crystal	symmetry	functional	result
D1a WNi4	-	DFT (PBEsol)	cell volume 112.7 Å³; number of atoms in the cell 10
KTi2F7	I4/mmm	r2SCAN meta-GGA	cell volume 253.8 Å³; number of atoms in the cell 20
Na3AlP2	Ibam	r2SCAN meta-GGA	cell volume 535.5 Å³; number of atoms in the cell 24; volume per atom 22.31 Å³
Cd2ZnSe2S	#36	HSE06+D3	cell volume (Z = 4) 589.9 Å³; volume per atom 24.58 Å³